First-principles data

According to HSE06 + spin-orbit coupling, ordered Ba$_{1.5}$Sr$_{0.5}$Ge (Ibam) has a carrier concentration n = p in the undoped material at 300 K of 3.8e+16 cm⁻³, a carrier concentration n = p in the undoped material at 600 K of 1.5e+18 cm⁻³ and a carrier concentration n = p in the undoped material at 900 K of 8e+18 cm⁻³.

At the HSE06 + spin-orbit coupling level, Sr$_3$Al$_2$Si$_2$ (Immm) shows a carrier concentration n = p in the undoped material at 300 K of 2.2e+21 cm⁻³, a carrier concentration n = p in the undoped material at 600 K of 2.1e+21 cm⁻³ and a carrier concentration n = p in the undoped material at 900 K of 2.1e+21 cm⁻³.

According to HSE06 + spin-orbit coupling, ordered Ba$_{0.25}$Sr$_{0.75}$BiO$_3$ (P1) has a carrier concentration n = p in the undoped material at 600 K of 6.2e+15 cm⁻³ and a carrier concentration n = p in the undoped material at 900 K of 2.7e+17 cm⁻³.

At the r²SCAN + spin-orbit coupling level, ordered BaTe$_{0.5}$Se$_{0.5}$ (Pmmn) shows a carrier concentration n = p in the undoped material at 900 K of 1.3e+15 cm⁻³.

According to r²SCAN + spin-orbit coupling, ordered Hg$_{0.5}$Cd$_{0.5}$S (P-4m2) (remark: The undoped crystal's own electrons and holes change the coefficient by 10 μV/K or more up to 10¹⁸ per cm³ at 600 K and up to 10¹⁹ at 900 K, and the second set's often at heavier doping and lower temperature too. Those values, of which some even have their sign reversed, hang on the gap, and on giving electrons and holes the same relaxation time. r2SCAN usually makes a gap too narrow. HSE06 gives these bands a gap of 1.22 eV) has a carrier concentration n = p in the undoped material at 600 K of 4.2e+16 cm⁻³ and a carrier concentration n = p in the undoped material at 900 K of 6.5e+17 cm⁻³.

According to r²SCAN + spin-orbit coupling, CaCuAsO$_4$ (Imma) has a carrier concentration n = p in the undoped material at 900 K of 1.9e+15 cm⁻³.

At the r²SCAN + spin-orbit coupling level, BiInO$_2$ (P6$_3$/mmc) (remark: The undoped crystal's own electrons and holes change the coefficient by 10 μV/K or more up to 10²¹ per cm³ at 300 K, up to 10²¹ at 600 K and up to 10²¹ at 900 K, and the second set's often at heavier doping and lower temperature too. Those values, of which some even have their sign reversed, hang on the overlap, and on giving electrons and holes the same relaxation time. r2SCAN can close a real gap) shows a carrier concentration n = p in the undoped material at 300 K of 5e+21 cm⁻³, a carrier concentration n = p in the undoped material at 600 K of 5e+21 cm⁻³ and a carrier concentration n = p in the undoped material at 900 K of 5e+21 cm⁻³.

At the r²SCAN + spin-orbit coupling level, CaCdSn (P-62m) (remark: The undoped crystal's own electrons and holes change the coefficient by 10 μV/K or more up to 10²⁰ per cm³ at 300 K, up to 10²⁰ at 600 K and up to 10²⁰ at 900 K, and the second set's often at heavier doping and lower temperature too. Those values, of which some even have their sign reversed, hang on the overlap, and on giving electrons and holes the same relaxation time. r2SCAN can close a real gap. HSE06 gives these bands no gap) shows a carrier concentration n = p in the undoped material at 300 K of 1.7e+20 cm⁻³, a carrier concentration n = p in the undoped material at 600 K of 2e+20 cm⁻³ and a carrier concentration n = p in the undoped material at 900 K of 2.5e+20 cm⁻³.

According to HSE06 + spin-orbit coupling, HgCd$_2$Te$_2$Se (Cmc2$_1$) has a carrier concentration n = p in the undoped material at 600 K of 4.5e+15 cm⁻³ and a carrier concentration n = p in the undoped material at 900 K of 1.2e+17 cm⁻³.

At the r²SCAN + spin-orbit coupling level, barium ditelluride (I4/mcm) (remark: The undoped crystal's own electrons and holes change the coefficient by 10 μV/K or more up to 10¹⁸ per cm³ at 600 K and up to 10¹⁹ at 900 K, and the second set's often at heavier doping and lower temperature too. Those values hang on the gap, and on giving electrons and holes the same relaxation time. r2SCAN usually makes a gap too narrow. HSE06 gives these bands a gap of 1.06 eV) shows a carrier concentration n = p in the undoped material at 600 K of 9.3e+16 cm⁻³ and a carrier concentration n = p in the undoped material at 900 K of 1.9e+18 cm⁻³.